Calculated properties

InMgRbCl<sub>6</sub> [P312]
functional: DFT (r2SCAN)
ε(0): 5.6

NZP-type RbZr<sub>2</sub>As<sub>3</sub>O<sub>12</sub>
functional: DFT (r2SCAN)
ε(0): 10.6